First-principles data

With r²SCAN, we obtain for PbLa₂ZrO₇ in No. 74 a total magnetic moment per formula unit of 0.00 Bohr magnetons.
With PBEsol, we obtain for Cr₃BN in No. 63 a net magnetic moment of 0.00 μB/formula unit.
With r2SCAN+rVV10, we obtain for V₂OF₂ in No. 164 a total spin moment per formula unit of 0.00 μB.
Calculations on LaMn₁₂Fe in No. 226 with PBE yield a total magnetic moment of 0.00 μB per formula unit.